Computed values

PBEsol run on CsCl-type LuIr finished: volume of the unit cell (Z = 1) = 36.32 Å³
PBE run on HfZr3N4 [P-6m2] finished: volume of the unit cell (8 atoms) = 96.18 Å³
r2SCAN+D4 run on CsSmGeSe4 [P212121] finished: volume of the unit cell = 881.7 Å³, number of formula units Z = 4, volume per atom = 31.49 Å³
HSE06+D3 run on HgIn2Se4 (mercury indium selenide) [C2/m, #12] finished: volume of the unit cell (28 atoms) = 759.4 Å³
MACE-MPA-0+D3(BJ) (machine-learned potential) run on In4AlAs3Sb2 [Cm] finished: volume of the unit cell = 592.2 Å³, number of formula units Z = 2
r2SCAN run on CaIrPdSi2 [I-4m2, #119] finished: volume of the unit cell (Z = 2) = 169.4 Å³
HSE12s run on ScZrV2Sb2 [I4mm, #107] finished: volume of the unit cell = 228.8 Å³, number of formula units Z = 2
SevenNet-l3i5 (machine-learned potential) run on WMoGe2Si2 [P1, #1] finished: volume of the unit cell = 87.12 Å³, number of formula units Z = 1
PET-OMat-S (machine-learned potential) run on Co6Ga2Al4ZnIn [C2/m] finished: volume of the unit cell (28 atoms) = 382.7 Å³
PBEsol run on SnPbGe4S2Te4 [Cm] finished: volume of the unit cell = 619.7 Å³, number of formula units Z = 2, volume per atom = 25.82 Å³
AM05 run on rock-salt ytterbium monophosphide finished: volume of the unit cell = 168.0 Å³, number of atoms in the cell = 8
r2SCAN run on GdAu [Pnma] finished: volume of the unit cell = 195.9 Å³, number of atoms in the cell = 8, volume per atom = 24.49 Å³
r2SCAN run on A15 Zr3Hg finished: volume of the unit cell (8 atoms) = 174.2 Å³
PBEsol run on In3Al3N4P2 [P3m1, #156] finished: volume of the unit cell = 192.3 Å³, number of formula units Z = 1, volume per atom = 16.03 Å³
rev-vdW-DF2 run on ZrSHBr [R3m, #160] finished: volume of the unit cell (hexagonal axes, 12 atoms) = 214.3 Å³
PBEsol run on Zr3RhPd2Al3 [P-62m, #189] finished: volume of the unit cell (9 atoms) = 154.8 Å³
r2SCAN+SOC run on ScGa6AlN8 [P-42m, #111] finished: volume of the unit cell (16 atoms) = 185.7 Å³
r2SCAN run on Ni3Pt12Cu [P4/mmm] finished: volume of the unit cell = 229.0 Å³, number of atoms in the cell = 16
r2SCAN run on Nb3Cu2Tl2 [P4/nmm, #129] finished: volume of the unit cell (Z = 2) = 270.2 Å³, volume per atom = 19.30 Å³
PBEsol run on KGeI3 (potassium germanium iodide) [R3m, #160] finished: volume of the unit cell (hexagonal axes) = 593.0 Å³, number of atoms in the cell = 15, volume per atom = 39.53 Å³
LDA run on Ge3As4 [P31c, #159] finished: volume of the unit cell = 659.0 Å³, number of formula units Z = 4, volume per atom = 23.54 Å³
PET-MAD-S 1.6+D3(BJ) (machine-learned potential) run on GaAl2As3 [P3m1, #156] finished: volume of the unit cell (Z = 1) = 135.2 Å³, volume per atom = 22.53 Å³
rSCAN run on RuIrO4 [Cmmm, #65] finished: volume of the unit cell (Z = 2) = 126.7 Å³, volume per atom = 10.56 Å³
SevenNet-l3i5 (machine-learned potential) run on AlIn2Ga2Sb5 [P1] finished: volume of the unit cell = 324.0 Å³, number of atoms in the cell = 10